DFT results

PET-OMat-S (machine-learned potential) predicts that CaPd3B (P4mm) (+1.5% shear strain between [001] and [110]) has an energy relative to the unstrained cell of 0.052 meV/atom and a shear stress of 0.051 GPa.
GGA-PBEsol gives SrCF (C2/m) (-3% biaxial strain in the (001) plane) an energy relative to the unstrained cell of 10.92 meV/atom and a mean in-plane stress, positive in tension of -3.318 GPa.